ordered Mg0.5Zn0.5Te in Pmc21, #26, -1.2% equibiaxial strain in (100) | OFR2 | ΔE vs. the undeformed cell 1.270 meV atom⁻¹ | average in-plane stress (σxx + σyy)/2 (tensile > 0) -0.905 GPa
WTa5Ti2 in C2, #5 | EAM (force field) | cell volume per atom 17.6 Å3/atom
TbO2H2Cl in P21/m, #11 | r²SCAN+rVV10 | nearest-neighbour O–H distance 0.97 Å | nearest-neighbour Tb–O distance 2.33 Å | nearest-neighbour H–Cl distance 2.44 Å
SnGe2Te6 in C2/c, #15 | r2SCAN (remark: doubtful) | average ε∞ 10.48 | mean long-wavelength refractive index 3.238